{"formula": "PuOsB2", "sg": "Pnma, No. 62", "xc": "DFT-r2SCAN", "mean Bader basin volume (Pu) [Å³]": 16.9, "mean Bader basin volume (Os) [Å³]": 16.9, "mean Bader basin volume (B) [Å³]": 8.2}
{"formula": "La5Cu2Ga3Al15", "sg": "I4mm, No. 107", "xc": "DFT-r2SCAN", "mean Bader charge (La) [e]": 1.35, "mean Bader charge (Cu) [e]": -2.14, "mean Bader charge (Ga) [e]": -2.02, "mean Bader charge (Al) [e]": 0.24}
{"formula": "Y5Sn2Sb2", "sg": "Cmce, No. 64", "xc": "r2SCAN+rVV10", "states at the Fermi level per eV per atom of its element (Y 4d)": 0.89, "states at the Fermi level per eV per atom of its element (Sn 5s)": 0.009, "states at the Fermi level per eV per atom of its element (Sn 5p)": 0.12, "states at the Fermi level per eV per atom of its element (Sb 5s)": 0.007, "states at the Fermi level per eV per atom of its element (Sb 5p)": 0.049}
{"formula": "NdOs4B4", "sg": "P42/n, No. 86", "xc": "DFT-r2SCAN", "colour CIELAB (L*)": 75, "colour CIELAB (a*)": 0.00, "colour CIELAB (b*)": 1, "colour CIELAB (C*)": 1}